Simulation summary

Crystal; Space group; Case; Theory; Electronic specific heat coefficient [mJ/(mol K²)]
Rh3Cu5; I-4m2; -; PBEsol+DMFT; 20.624
ordered TaW0.5Mo0.5N2; P3m1, #156; -; PBEsol+DMFT; 2.984
SrRhZn; -; (100)-oriented film, roughly 9 angstroms thick, using the ordered phase's crystallographic axes, outermost rhodium atoms replaced by ruthenium; PBEsol+DMFT; 9.129
ordered CoAlSi0.5Ge0.5; P4mm, #99; superlattice with 1/1 periodicity; PBEsol+DMFT; 4.299